DFT results

formula  space group  theory  plasma frequency [eV]  r.m.s. Fermi speed [×10⁵ m/s]  λ × ρ_0 [×10⁻¹⁶ Ω m²]  smallest principal plasma frequency [eV]  maximum plasma frequency [eV]  resistivity–mean free path product along the best axis [×10⁻¹⁶ Ω m²]
monoclinic La4 N1 Zn2  No. 12  r²SCAN  2.86  3.31  21.0  2.41  3.45  15.0
tetragonal Al1 Pd4 Sn3 Y2  No. 115  r²SCAN  4.78  6.17  13.8  3.89  5.17  11.8